Compound  Space group  Case  Theory  Energy relative to the P-3m1 ordering with 33% unlike pairs [meV/atom]
Ba2PbS3  P-3m1  P3m1 order with 33% unlike pairs  PET-OMat-S (machine-learned potential)  0.000